{"compound": "In3GaSe2S2", "space_group": "Pm", "method": "DFT-PBEsol", "unit cell volume [Å³]": 188.5, "number of atoms in the cell": 8}